When triclinic Cu2Ti3O7 [#2] is calculated with DFT-HSE06, the magnetic moment is 0.00 μB/formula unit.
When hexagonal CaCuZnAl3 [#187] is calculated with DFT-r2SCAN, the magnetic moment is 0.00 μB/formula unit.